monoclinic indium digermanate
functional: DFT-r2SCAN
unit cell volume (Z = 2): 286.7 Å³

orthorhombic CeRhAs in Pnma, No. 62
functional: DFT-PBEsol
volume of the conventional unit cell (Z = 4): 230.6 Å³
volume per atom: 19.22 Å³

cubic thallous fluoride in Pm-3m, No. 221
functional: DFT-r2SCAN
cell volume V: 37.88 Å³
number of formula units Z: 1
volume per atom: 18.94 Å³

CsCl-type LaAg
functional: BEEF-vdW
cell volume V (2 atoms): 57.66 Å³

CoRh6Pt in P4/mmm
functional: DFT-r2SCAN
unit cell volume: 109.2 Å³
number of formula units Z: 1
volume per atom: 13.65 Å³

rhombohedral ScInGaNiO6 in R3, No. 146
functional: PET-OMat-S (machine-learned potential)
unit-cell volume (hexagonal axes): 336.8 Å³
number of atoms in the cell: 30

tetragonal Cs2SeI in I4/mmm, No. 139
functional: r2SCAN+rVV10
unit cell volume (Z = 4): 694.1 Å³
volume per atom: 43.38 Å³

MoSi2-type Au2Al in I4/mmm
functional: DFT-r2SCAN
cell volume V (Z = 2): 98.33 Å³
volume per atom: 16.39 Å³

trigonal BeCdHgSe3 in P3m1, No. 156
functional: MACE-MPA-0 (machine-learned potential)
unit cell volume (Z = 1): 155.0 Å³

orthorhombic CoPTe in Pca2_1, No. 29
functional: DFT-r2SCAN
cell volume (12 atoms): 200.3 Å³

tetragonal Hf4PbSiAs6 in I-42m, No. 121
functional: rMS-RPBEl
volume of the unit cell: 464.3 Å³
number of formula units Z: 2

orthorhombic MgMnF4 in Cmmm, No. 65
functional: RPBE
conventional cell volume (12 atoms): 155.1 Å³
volume per atom: 12.92 Å³

zinc-blende magnesium monosulfide
functional: WC
cell volume V (8 atoms): 180.4 Å³

trigonal MgCdZn2Te4 in P3m1, No. 156
functional: DFT-r2SCAN
volume of the conventional unit cell: 252.2 Å³
number of atoms in the cell: 8

Ruddlesden-Popper dibarium stannate in I4/mmm, No. 139
functional: rev-vdW-DF2
cell volume V: 231.5 Å³
number of formula units Z: 2

hexagonal dithallium sulfide in P6_3/mmc, No. 194
functional: DFT-PBEsol
unit cell volume (6 atoms): 154.3 Å³

Si3GeSn2 in P3m1
functional: MACE-MPA-0 (machine-learned potential)
unit cell volume: 153.7 Å³
number of formula units Z: 1

In2PAs in P-4m2
functional: MACE-MPA-0 (machine-learned potential)
cell volume: 112.3 Å³
number of formula units Z: 1

rhombohedral Sr2CaAs2O8 in R-3m, No. 166
functional: MACE-MPA-0 (machine-learned potential)
volume of the unit cell (hexagonal axes, 39 atoms): 551.5 Å³
volume per atom: 14.14 Å³

monoclinic Ga7AlP3As5 in Pm, No. 6
functional: PET-MAD-S 1.6 (machine-learned potential)
cell volume V: 349.4 Å³
number of atoms in the cell: 16

tetragonal BaMn2Sn2 in I4/mmm, No. 139
functional: DFT-PBEsol
unit cell volume (Z = 2): 243.8 Å³

rhombohedral PdAu8Al6 in R-3, No. 148
functional: DFT-r2SCAN
unit-cell volume (hexagonal axes, 45 atoms): 772.7 Å³
volume per atom: 17.17 Å³

monoclinic La4GaI5 in C2/m, No. 12
functional: r2SCAN+rVV10
cell volume: 772.4 Å³
number of atoms in the cell: 20
volume per atom: 38.62 Å³

monoclinic AlB3N4 in Cm, No. 8
functional: rev-vdW-DF2
cell volume (Z = 2): 136.8 Å³